Calculated properties

Formula; Symmetry; Functional; CIE L*; a*; b* (CIELAB color); Colour coordinate C* (CIELAB)
Ba2Ag3Sn5; P-4m2, no. 115; DFT-r2SCAN; 82; 1; 1; 1
Ti5Zn2Sn; I4/mmm, no. 139; DFT-r2SCAN; 77; -1; 3; 3
MgPd4Zn2Sn; P4/mmm, no. 123; DFT-r2SCAN; 78; 9; 18; 20
Ti3GaC; Cmcm, no. 63; DFT-r2SCAN; 75; -2; 3; 4
TaNiRuPt; Pmmm, no. 47; DFT-r2SCAN; 83; 0.00; 0.00; 1
SrGaGe; P-6m2, no. 187; DFT-r2SCAN; 68; -8; -8; 12
Sr2ScRhO6; Fm-3m, no. 225; DFT-r2SCAN; 41; 18; 8; 20
PrNi2Si2; I4/mmm, no. 139; DFT-r2SCAN; 66; 6; -4; 7
Sc2Ni3Rh; R-3m, no. 166; DFT-r2SCAN; 84; -2; 4; 4
NiPd2Zn3; P4/mmm, no. 123; DFT-r2SCAN; 79; 3; 3; 5
Cu6Au8Ga; R-3, no. 148; DFT-r2SCAN; 85; 4; 9; 10
Ti3GeC; Pnma, no. 62; DFT-r2SCAN; 74; 1; 1; 2
LaMg2Pd2Ga2; R-3m, no. 166; DFT-r2SCAN; 72; 10; -1; 10
CrN; I41md; DFT-r2SCAN; 75; -1; 3; 3
IrVSe4; Cm; r2SCAN+rVV10; 70; -1; -3; 3
TiRhGa5; P4/mmm, no. 123; DFT-r2SCAN; 77; -3; 4; 5
NiRuZnSn; F-43m, no. 216; DFT-r2SCAN; 73; 5; 2; 6
MgAuIn2; Cmcm, no. 63; DFT-r2SCAN; 89; -2; -1; 2
Hf2Pd2Au; Cmcm, no. 63; DFT-r2SCAN; 69; 0.00; 3; 3
Nb14InSn; Cmmm, no. 65; DFT-r2SCAN; 81; 3; 5; 6
Ti4Mo2Al3; C2/m, no. 12; DFT-r2SCAN; 79; 2; 3; 4
CsCl-type LiTl; -; DFT-r2SCAN; 97; 0.00; 1; 1
SrMg3Al2; C2/m, no. 12; DFT-r2SCAN; 84; 1; -4; 4
Ba4Ir3O10; Cmce, no. 64; DFT-r2SCAN; 42; -7; -8; 11
Y3Zr2Sb3; P6_3/mcm, no. 193; r2SCAN+rVV10; 71; 1; 5; 5
LaScIn2; Fm-3m, no. 225; DFT-r2SCAN; 80; 4; -4; 5
Sr2Au4Zn3Bi; P-4m2, no. 115; DFT-r2SCAN; 87; -1; 1; 2
LaNi2Ge2; I4/mmm, no. 139; DFT-r2SCAN; 70; 1; 1; 1
Sr3Ca4Sn3N2; Cmmm, no. 65; DFT-r2SCAN; 69; 2; -1; 2
LaIrAl2; R-3m, no. 166; DFT-r2SCAN; 74; 6; -1; 6
SrMgZrPt2; I-4m2; DFT-r2SCAN; 70; 6; 4; 7
Ti3Co2Sn3; P-62m, no. 189; DFT-r2SCAN; 77; 0.00; 0.00; 0.00